Simulation summary

formula & symmetry & case & method & result \\
\hline
Ir2S3 & Pbcn & (010) surface, ending in S over 2 S, from the bulk band edges & HSE06 & surface ionization energy 6.30 eV \\
(100) tetragonal CaRh$_2$Si$_2$ surface & I4/mmm & film 8.1 angstroms in thickness & HSE06 & density of states within about 0.2 eV of the Fermi level 0.306 states/eV per atom \\
Sc4CuGaO & Cmcm & - & r²SCAN & interband ε2 (0.5 eV) 13; interband ε2 (0.75 eV) 25; interband ε2 (1 eV) 36; interband ε2 (1.25 eV) 34; interband ε2 (1.5 eV) 26; interband ε2 (2 eV) 20 \\
tetragonal SrPt$_2$SnSi & P4/nmm & - & PET-MAD-S 1.6 (machine-learned potential) & elastic constant C44 41.03 GPa; highest zone-centre vibration of the computed cell 351.2 cm⁻¹; Poisson's ratio (Hill average) 0.348; longitudinal speed of sound in a polycrystal 3.896 km/s; transverse speed of sound in a polycrystal 1.879 km/s; elastic Debye temperature 229.9 K \\